r²SCAN+rVV10, harmonic predicts that YNiSb (F-43m) has a top of the phonon spectrum by r2SCAN of 215 cm⁻¹, a most imaginary phonon (negative, or 0 if there is none) by r2SCAN of 0 cm⁻¹, a lowest optical phonon at Γ (negative if imaginary) by r2SCAN of 170 cm⁻¹, a mean frequency of Sb's vibrations by r2SCAN of 137 cm⁻¹ and a root-mean-square displacement of Sb along one axis at 298 K by r2SCAN with dispersion forces of 0.069 Å.